Formula; Symmetry; Method; Remark; Result; lab value
Zn3O2(CO3); No. 4; r²SCAN+rVV10; -; "density ρ 5.19 g/cm^3; signed distance to the hull of all other phases (positive above) 54 meV per atom; cohesion energy 4.59 eV per atom"; -
NbMoSi2N5; No. 156; r²SCAN; -; "density ρ 5.46 g/cm^3; signed distance to the hull of all other phases (positive above) 174 meV per atom; cohesion energy 6.02 eV per atom; DOS at E_F 0.15 per eV per atom"; -
V12NiSi3; No. 47; r²SCAN; -; density ρ 6.16 g/cm^3; -
amorphous Zr29Ti28Sr23Si20 oxide; -; r²SCAN+rVV10; a learned potential made the glass; "density ρ 4.196 g/cm^3; Young modulus 91.925 GPa; avg. CN of cations 5.864; mean bond length ⟨d⟩ 2.149 Å; formation energy per atom -3.388 eV per atom"; -
AgSi2P3; No. 9; r²SCAN; -; "density ρ 3.67 g/cm^3; signed distance to the hull of all other phases (positive above) 8 meV per atom; cohesion energy 3.88 eV per atom"; -
amorphous Zr67Y26Si7 oxynitride with 36% N; -; r²SCAN+rVV10; a learned potential made the glass; "density ρ 5.334 g/cm^3; Young modulus 126.009 GPa; avg. CN of cations 5.926; mean bond length ⟨d⟩ 2.181 Å; formation energy per atom -2.894 eV per atom"; -
Mg2As2O7 (magnesium diarsenate); No. 4; r²SCAN; -; "density ρ 3.95 g/cm^3; cohesion energy 4.69 eV per atom"; Mg2As2O7 (thortveitite type, C2/m): density 4.004 g/cm³ (X-ray density)
Y2Te2Se; Ibam; r²SCAN+rVV10; -; density ρ 5.58 g/cm^3; -
K2UO4; I4/mmm; r²SCAN; -; "density ρ 5.08 g/cm^3; signed distance to the hull of all other phases (positive above) -65 meV per atom; cohesion energy 5.50 eV per atom"; -
GaSb; Fm-3m; r²SCAN; -; "density ρ 6.727 g/cm^3; mean nearest-neighbor separation 2.870 Å; lattice parameter a 5.740 Å; average of the 6 shortest interatomic distances from the Sb site 2.870 Å"; GaSb (sphalerite, F-43m): density 5.619 g/cm³
amorphous La0.55Si0.36Y0.09O1.222N0.305; -; a learned potential; -; "density ρ 5.151 g/cm^3; number density of atoms 66.250 atoms/nm³; cation coordination number (average) 5.876"; -
ThHfZr2TeS11; Pm; r²SCAN+rVV10; -; "density ρ 4.92 g/cm^3; cohesion energy 5.26 eV per atom"; -
Pt6In2B; No. 225; r²SCAN; elastically unstable; density ρ 16.8 g/cm^3; -